Computed values

We ran PBEsol on Au2 Mg1 Zn1 (P4/mmm, no. 123) and found that its near-Fermi-level density of states (DOS, window half-width ≈ 0.2 eV) is 0.239 states/eV per atom, its G_H is 28.30 GPa, its Young's modulus (Voigt–Reuss–Hill average) is 78.32 GPa, its C11 is 127.7 GPa, its C12 is 106.4 GPa and its C13 is 107.3 GPa.
We ran HSE06 on CoNiMn2 (P-6m2) (remark: doubtful: the run may have ended in a false, metastable or unconverged electronic or spin state) and found that its mean atomic volume is 10.0 A^3/atom.
We ran PBEsol+SOC on K1 Mn2 S2 (I4/mmm, no. 139) and found that its maximum absolute m_orb over all atomic sites is 0.016 μ_B.
When Ca1 La3 Rh1 (Pm-3m, no. 221) is calculated with r2SCAN, the color coordinate L* is 78, the CIE a* is 1, the CIELAB b* is 2 and the chroma C* is 2.
We ran r2SCAN on MoPt2-type VPt2 (Immm) (at 300 K) (remark: metallic, and in good metals electrons carry most of the heat; the lattice part leaves out scattering by electrons, so may be too high) and found that its Wiedemann–Franz estimate of the electron thermal conductivity in PBEsol at 300 K is 55 W/(m K), its κ_L is 9.3 W/(m K), its k_L (no isotope scattering) is 9.4 W/(m K), its κ_L at 100 nm grain size is 6.8 W/(m K), its lattice thermal diffusivity is 3.4 mm²/s, its isochoric heat capacity Cv is 2.71 MJ/(m³ K) and its mode-heat-capacity-weighted average anharmonic linewidth as a percentage of frequency is 0.94.
We ran r2SCAN on Ba4 Ca1 Zn1 (P4/mmm, no. 123) (remark: metallic, and in good metals electrons carry most of the heat) and found that its B/G is 1.71, its longitudinal wave velocity is 2.50 km s⁻¹, its shear sound velocity is 1.44 km s⁻¹, its average elastic wave velocity v_m is 1.59 km s⁻¹, its Debye temperature (Θ_D) is 128 K and its κ_ph,min is 0.22 W/(m K).
When La13 Sc3 (Amm2, no. 38) is calculated with r2SCAN, the mean atomic volume is 35.7 A^3/atom.
We ran PBEsol on the (100) surface of CrPtNi3 (C2/m) (6.3 Å film) and found that its work function is 4.58 eV.